Simulation summary

derived from r2SCAN and from the RPA on the volume (on r2SCAN's orbitals) gives Ag₃ZrTe₄ in P-43m a shrinkage by the RPA of 4.3 %.